Simulation summary

r²SCAN predicts that the La-Ni-Ru-Ga compound LaNiRu₂Ga₄ (R-3m) has an elastic stiffness C11 of 227 GPa, an elastic stiffness C12 of 104 GPa, an elastic stiffness C13 of 76.0 GPa, an elastic stiffness C33 of 162 GPa, an elastic stiffness C44 of 57.2 GPa and an elastic stiffness C14 of -24.6 GPa. r2SCAN+U gives the barium yttrium tungsten oxide Ba₂YWO₆ (P4₂/m) an elastic stiffness C11 of 228 GPa, an elastic stiffness C12 of 113 GPa, an elastic stiffness C13 of 86.9 GPa, an elastic stiffness C33 of 271 GPa, an elastic stiffness C44 of 50.1 GPa and an elastic stiffness C66 of 110 GPa. r²SCAN gives YRu₂GeC (Cmcm) an elastic stiffness C44 of 58.9 GPa, an elastic stiffness C55 of 96.4 GPa and an elastic stiffness C66 of 66.7 GPa. r²SCAN predicts that afwillite (Ca₃Si₂O₆(OH)₂·2H₂O) has an elastic stiffness C11 of 130 GPa, an elastic stiffness C12 of 40.9 GPa, an elastic stiffness C13 of 55.4 GPa, an elastic stiffness C22 of 124 GPa, an elastic stiffness C23 of 47.9 GPa and an elastic stiffness C33 of 152 GPa. r²SCAN gives 1M-K₃Co(CN)₆ an elastic stiffness C46 of -1.2 GPa. r²SCAN predicts that Ca2RhPtGe4 (Amm2) has an elastic stiffness C44 of 26.3 GPa, an elastic stiffness C55 of 27.0 GPa and an elastic stiffness C66 of 62.4 GPa. r2SCAN+U gives the manganese zirconium oxide MnZrO₃ (R-3) an elastic stiffness C15 of -4.4 GPa. r²SCAN gives the Nb-Co-Au compound NbCoAu (Cmcm) an elastic stiffness C11 of 203 GPa, an elastic stiffness C12 of 140 GPa, an elastic stiffness C13 of 158 GPa, an elastic stiffness C22 of 281 GPa, an elastic stiffness C23 of 144 GPa and an elastic stiffness C33 of 250 GPa. r²SCAN gives the Ca-Au compound CaAu (Pnma) an elastic stiffness C44 of 28.1 GPa, an elastic stiffness C55 of 19.8 GPa and an elastic stiffness C66 of 30.6 GPa. r²SCAN predicts that the zirconium indium carbide Zr₅In₂C₃ (R-3m) has an elastic stiffness C11 of 294 GPa, an elastic stiffness C12 of 71.8 GPa, an elastic stiffness C13 of 66.5 GPa, an elastic stiffness C33 of 250 GPa, an elastic stiffness C44 of 85.4 GPa and an elastic stiffness C14 of 0.6 GPa. r2SCAN+U predicts that vanadium(III) sulphate (V₂(SO₄)₃) (C2/c) has an elastic stiffness C46 of 4.3 GPa. r²SCAN predicts that MgNiSi (Pnma) has an elastic stiffness C44 of 55.7 GPa, an elastic stiffness C55 of 66.4 GPa and an elastic stiffness C66 of 47.1 GPa. r2SCAN+U predicts that the manganese niobium oxide MnNb₄O₁₂ (P1) has an elastic stiffness C45 of 1.1 GPa, an elastic stiffness C46 of -2.3 GPa and an elastic stiffness C56 of -4.8 GPa. r2SCAN+U+rVV10 gives C4H6NiO6 (P21/c) an elastic stiffness C11 of 51.8 GPa, an elastic stiffness C12 of -0.9 GPa, an elastic stiffness C13 of 14.9 GPa, an elastic stiffness C22 of 15.6 GPa, an elastic stiffness C23 of 15.0 GPa and an elastic stiffness C33 of 68.3 GPa. r²SCAN gives the Ba-Mg-Al compound Ba₂Mg₁₅Al₂ (R-3m) an elastic stiffness C11 of 72.7 GPa, an elastic stiffness C12 of 18.5 GPa, an elastic stiffness C13 of 11.1 GPa, an elastic stiffness C33 of 85.3 GPa, an elastic stiffness C44 of 28.2 GPa and an elastic stiffness C14 of 0.8 GPa. r2SCAN+U gives the sodium nickel oxide Na₂NiO₂ (Cmc2₁) an elastic stiffness C11 of 282 GPa, an elastic stiffness C12 of 37.7 GPa, an elastic stiffness C13 of 23.4 GPa, an elastic stiffness C22 of 103 GPa, an elastic stiffness C23 of 72.6 GPa and an elastic stiffness C33 of 119 GPa. r²SCAN predicts that Bi₂CuSbO₆ (P2₁/c) has an elastic stiffness C11 of 77.0 GPa, an elastic stiffness C12 of 22.7 GPa, an elastic stiffness C13 of 66.4 GPa, an elastic stiffness C22 of 148 GPa, an elastic stiffness C23 of 99.3 GPa and an elastic stiffness C33 of 228 GPa. r²SCAN gives CdZnSi₂P₄ (I-4) an elastic stiffness C11 of 136 GPa, an elastic stiffness C12 of 60.3 GPa, an elastic stiffness C13 of 67.3 GPa, an elastic stiffness C33 of 128 GPa, an elastic stiffness C44 of 66.0 GPa and an elastic stiffness C66 of 63.2 GPa. r2SCAN+rVV10 predicts that C₃₅H₂₄N₂O₁₄Rh₂ (P-1) has an elastic stiffness C45 of -0.5 GPa, an elastic stiffness C46 of -0.8 GPa and an elastic stiffness C56 of 0.0 GPa. r²SCAN predicts that InB₄O₇ (Pmn2₁) has an elastic stiffness C44 of 89.6 GPa, an elastic stiffness C55 of 119 GPa and an elastic stiffness C66 of 111 GPa. r²SCAN predicts that the La-Ni-Pd-Zn compound LaNiPdZn (R3m) has an elastic stiffness C11 of 133 GPa, an elastic stiffness C12 of 66.1 GPa, an elastic stiffness C13 of 62.4 GPa, an elastic stiffness C33 of 122 GPa, an elastic stiffness C44 of 23.5 GPa and an elastic stiffness C14 of 2.7 GPa. r²SCAN predicts that SrPd5Ge2 (Immm) has an elastic stiffness C44 of 30.2 GPa, an elastic stiffness C55 of 63.1 GPa and an elastic stiffness C66 of 44.4 GPa. r²SCAN predicts that Co4SnSb12 (Im-3) has an elastic stiffness C11 of 190 GPa, an elastic stiffness C12 of 41.6 GPa and an elastic stiffness C44 of 42.9 GPa. r2SCAN+rVV10 predicts that In₂SiSeS₂ (P-1) has an elastic stiffness C44 of 9.7 GPa, an elastic stiffness C55 of 12.0 GPa, an elastic stiffness C66 of 5.4 GPa, an elastic stiffness C14 of -0.8 GPa, an elastic stiffness C15 of -8.5 GPa and an elastic stiffness C16 of 2.3 GPa. r²SCAN predicts that the Ti-Fe-Ir-Al compound TiFeIrAl (F-43m) has an elastic stiffness C11 of 414 GPa, an elastic stiffness C12 of 139 GPa and an elastic stiffness C44 of 150 GPa. r²SCAN gives ordered Ta₀.₅Nb₀.₅ (P2₁/m) an elastic stiffness C46 of 7.4 GPa. r²SCAN predicts that the potassium sodium beryllium oxide K₂Na₄Be₂O₅ (P4₂/mnm) has an elastic stiffness C11 of 97.4 GPa, an elastic stiffness C12 of 54.3 GPa, an elastic stiffness C13 of 34.8 GPa, an elastic stiffness C33 of 102 GPa, an elastic stiffness C44 of 7.8 GPa and an elastic stiffness C66 of 51.8 GPa. r2SCAN and HSE06 gives CaNbSi₂O₇ (C2) an elastic stiffness C11 of 297 GPa, an elastic stiffness C12 of 104 GPa, an elastic stiffness C13 of 116 GPa, an elastic stiffness C22 of 204 GPa, an elastic stiffness C23 of 134 GPa and an elastic stiffness C33 of 195 GPa. r2SCAN+rVV10 gives the cesium bismuth selenide Cs₃BiSe₃ (P2₁3) an elastic stiffness C11 of 22.1 GPa, an elastic stiffness C12 of 7.3 GPa and an elastic stiffness C44 of 5.1 GPa. r²SCAN predicts that PbCu2(TeO3)2Cl2 (P21) has an elastic stiffness C44 of 40.6 GPa, an elastic stiffness C55 of 19.0 GPa, an elastic stiffness C66 of 20.4 GPa, an elastic stiffness C15 of 0.8 GPa, an elastic stiffness C25 of -1.8 GPa and an elastic stiffness C35 of -2.2 GPa. r2SCAN+rVV10 gives BaAlSbS₄ (P2₁/m) an elastic stiffness C11 of 22.7 GPa, an elastic stiffness C12 of 6.6 GPa, an elastic stiffness C13 of 23.4 GPa, an elastic stiffness C22 of 80.3 GPa, an elastic stiffness C23 of 11.0 GPa and an elastic stiffness C33 of 53.5 GPa. r²SCAN predicts that Zr2Se3 (Cc) has an elastic stiffness C46 of 0.3 GPa.